* Ga₃InBP₅ in R3m: MACE-MPA-0 (machine-learned potential) volume of the conventional unit cell (hexagonal axes) 603.1 Å³, number of formula units Z 3, volume per atom 20.10 Å³
* Y₄LaBaO₈ in Pmn2₁: GGA-PBEsol volume of the conventional unit cell (28 atoms) 411.3 Å³
* MoZr₃N₅ in C2/m: r²SCAN volume of the conventional unit cell 419.8 Å³, number of formula units Z 4
* YLuLa₂Sb₂ in P-4m2: r²SCAN volume of the conventional unit cell 185.5 Å³, number of atoms in the cell 6
* GaAl₂Zn₃Au₃Ti₃ in P-1: r²SCAN volume of the conventional unit cell (Z = 1) 187.2 Å³, volume per atom 15.60 Å³
* AlMnSc₂C in P4/mmm: GGA-PBEsol volume of the conventional unit cell 74.53 Å³, number of atoms in the cell 5, volume per atom 14.91 Å³
* Zr3AuC in Cmcm: GGA-PBEsol volume of the conventional unit cell 352.4 Å³, number of atoms in the cell 20
* Al₃PN₂ in Cmc2₁: PET-OMat-S (machine-learned potential) volume of the conventional unit cell 317.5 Å³, number of formula units Z 4